{"formula": "Zr₂Pd₃AgIn₂", "sg": "R3m, No. 160", "xc": "r²SCAN", "unit cell volume (hexagonal axes, Z = 3) [Å³]": 435.8}
{"formula": "RbO", "sg": "P6̄2m, No. 189", "xc": "GGA-PBEsol", "unit cell volume [Å³]": 247.2, "number of atoms in the cell": 12}